Calculated properties

Si$_3$SnTe$_8$ (space group C2, no. 5) by r²SCAN => volume of the conventional unit cell 870.1 Å³, number of formula units Z 2
Ag$_2$Ca$_4$Sr (space group P2$_1$/m, no. 11) by GGA-PBEsol => unit cell volume 459.3 Å³, number of atoms in the cell 14
Al$_4$N$_5$Y (space group R$\bar{3}$m, no. 166) by GGA-PBE => unit-cell volume (hexagonal axes, 30 atoms) 289.8 Å³
Ba$_2$Br$_2$MgS$_2$ (space group I4/mmm, no. 139) by GGA-PBEsol => volume of the unit cell 398.6 Å³, number of formula units Z 2
Si$_2$Ti$_3$ (space group P4/mbm, no. 127) by PET-OMAD-S (machine-learned potential) => unit cell volume 148.5 Å³, number of atoms in the cell 10
LiMn$_2$O$_4$ (space group P2/m, no. 10) by r²SCAN+U => unit cell volume (7 atoms) 71.75 Å³
Zn5Te3Se2 (space group P1) by r²SCAN+rVV10 => cell volume V (40 atoms) 1029 Å³
Re3Sn (space group Pm-3n) by HSE12 => unit-cell volume (Z = 2) 126.3 Å³
Br$_6$In$_2$NpRb (space group R3, no. 146) by r²SCAN+rVV10 => volume of the unit cell (hexagonal axes) 1133 Å³, number of atoms in the cell 30
TlCuS (space group P4/nmm) by rVV10 => conventional cell volume 129.4 Å³, number of atoms in the cell 6
Cu$_3$MgO$_4$ (space group Pm$\bar{3}$m, no. 221) by MACE-MPA-0 (machine-learned potential) => unit cell volume 76.09 Å³, number of atoms in the cell 8
Bi$_4$Cd$_3$Hf$_4$Mg (space group Amm2, no. 38) by PET-OMat-S (machine-learned potential) => unit cell volume 607.3 Å³, number of formula units Z 2
Cd$_4$Se$_6$Si (space group Cc, no. 9) by r²SCAN+rVV10 => conventional cell volume (Z = 4) 1145 Å³
HfS$_4$Zr (space group P$\bar{1}$, no. 2) by rev-vdW-DF2 (remark: doubtful: it relaxed to a cell whose proportions differ from the given one's by over 8%) => volume of the unit cell (24 atoms) 532.1 Å³
CeCuRe$_2$Si$_2$ (space group Cmcm, no. 63) by GGA-PBE => cell volume (24 atoms) 400.3 Å³
LaY2In (space group P4/mmm) by GGA-PBEsol => conventional cell volume (Z = 1) 116.3 Å³, volume per atom 29.09 Å³
Br$_4$Rb$_2$Sn (space group Cmce, no. 64) by r²SCAN+rVV10 => unit cell volume 1096 Å³, number of atoms in the cell 28
LaO$_3$Sc (space group Imma, no. 74) by HSE06 => cell volume V (Z = 4) 264.9 Å³
L10 FeNi (space group P4/mmm, no. 123) by GAM (remark: not the ground state) => cell volume V 23.42 Å³, number of formula units Z 1
Sr2PtZnN (space group P4/mmm) by r²SCAN => unit cell volume 113.0 Å³, number of formula units Z 1
NTi (space group P$\bar{6}$m2, no. 187) by HSE06 => unit cell volume (Z = 1) 19.32 Å³, volume per atom 9.659 Å³
Cd$_2$In$_3$TiZn (space group C2/m, no. 12) by GGA-PBEsol => unit cell volume (Z = 2) 299.5 Å³
Cu$_4$Dy$_2$K$_2$S$_9$Sc$_2$ (space group C2/m, no. 12) by r²SCAN => unit cell volume 764.9 Å³, number of atoms in the cell 38
Al$_2$Ba$_3$Ge$_4$ (space group P31m, no. 157) by r²SCAN => cell volume V (9 atoms) 254.3 Å³